DFT results

Task: estimate the DFT (r2SCAN) result for Mg7Zn8Os(CO3)16 (R-3).
Answer: magnetic moment 0.00 μB/formula unit

Q: What does DFT (r2SCAN) give for Mo2Ag2CoAl3 (P4mm) (remark: another spin order may be lower)?
A: The magnetic moment is 2.42 μB/formula unit.

Q: What does DFT-PBE give for Zr2Sb (I4/mmm)?
A: The magnetic moment is 0.00 μB/formula unit.

Task: estimate the DFT (r2SCAN) result for Nb9O21(AsO4) (I-4).
Answer: magnetic moment 0.00 μB/formula unit

Q: What does DFT (r2SCAN) give for HfTi10MnB24 (Cmmm) (remark: the magnetic order is undecided)?
A: The magnetic moment is 3.42 μB/formula unit.

Q: What does r²SCAN+rVV10 give for 2H-AuAlO2 (P63/mmc, #194)?
A: The magnetic moment is 0.00 μB/formula unit.

Q: What does DFT (LDA) give for RbVCl3 (P63/mmc, #194) (remark: not the ground state)?
A: The magnetic moment is 2.2 μB/formula unit.

Q: What does r²SCAN+rVV10 give for PdPt2In3 (Cmmm, #65)?
A: The magnetic moment is 0.00 μB/formula unit.

Q: What does DFT (r2SCAN) give for NbGeAs (Pnma, #62)?
A: The magnetic moment is 0.00 μB/formula unit.

Task: estimate the OFR2 result for TaCoIrNi (Pmmm).
Answer: magnetic moment 0.73 μB/formula unit

Task: estimate the DFT-PBE result for MgBeSi2N4 (I-4, #82).
Answer: magnetic moment 0.00 μB/formula unit

Q: What does BEEF-vdW give for Ni4Au (C2/m, #12) (remark: another spin order may be lower)?
A: The magnetic moment is 2.49 μB/formula unit.

Q: What does DFT-PBE give for NaSbO2 (P21/c, #14)?
A: The magnetic moment is 0.00 μB/formula unit.

Task: estimate the DFT (r2SCAN) result for BaSc15C10 (Im-3m, #229) (remark: the magnetic order is undecided).
Answer: magnetic moment 1.12 μB/formula unit

Q: What does DFT (r2SCAN) give for CaNiO3 (R-3c, #167)?
A: The magnetic moment is 0.00 μB/formula unit.

Q: What does DFT-PBEsol give for PbRuO3 (I4/mcm) (remark: another spin order may be lower)?
A: The magnetic moment is 1.26 μB/formula unit.

Task: estimate the DFT-PBE result for MoCu2Al (F-43m, #216) (remark: another spin order may be lower).
Answer: magnetic moment 1.42 μB/formula unit

Task: estimate the DFT (r2SCAN) result for CrRuCl6 (R3, #146) (remark: other calculations of this phase find no net moment).
Answer: magnetic moment 2.0 μB/formula unit

Q: What does DFT (r2SCAN) give for Mn2Ni9Sb (P4/mmm, #123)?
A: The magnetic moment is 11.99 μB/formula unit.

Task: estimate the r²SCAN+rVV10 result for KCrVO6 (P21, #4).
Answer: magnetic moment 0.00 μB/formula unit

Task: estimate the DFT (r2SCAN) result for TaVMo4 (Cmmm).
Answer: magnetic moment 0.00 μB/formula unit

Q: What does hybrid DFT (HSE06) give for TiCoNiAl (F-43m, #216)?
A: The magnetic moment is 2.0 μB/formula unit.

Task: estimate the DFT-PBE result for Na2PdTe (P63/mmc, #194).
Answer: magnetic moment 0.00 μB/formula unit

Task: estimate the r²SCAN+U result for NaLiFe2O4 (I-4, #82).
Answer: magnetic moment 0.00 μB/formula unit

Q: What does DFT (r2SCAN) give for Na3PdIn2O6 (C2/m, #12)?
A: The magnetic moment is 0.00 μB/formula unit.

Task: estimate the DFT (r2SCAN) result for KWSbO6 (P-1, #2).
Answer: magnetic moment 0.00 μB/formula unit

Task: estimate the r²SCAN+rVV10 result for Ca3N2 (R-3c).
Answer: magnetic moment 0.00 μB/formula unit

Task: estimate the DFT (r2SCAN) result for HgSO4 (Pmn21, #31).
Answer: magnetic moment 0.00 μB/formula unit

Q: What does DFT (LDA) give for La2Co2SnSi (P4mm)?
A: The magnetic moment is 1.27 μB/formula unit.

Task: estimate the DFT-PBE result for Cs2LiIr3Ga4 (I4/mmm, #139).
Answer: magnetic moment 0.00 μB/formula unit

Task: estimate the hybrid DFT (HSE06) result for Ba3Ni2O6 (I4/mmm) (remark: other calculations of this phase find no net moment).
Answer: magnetic moment 2.00 μB/formula unit

Q: What does r²SCAN+rVV10 give for BiNi2GaO6 (R3) (remark: other calculations of this phase find no net moment)?
A: The magnetic moment is 2.0 μB/formula unit.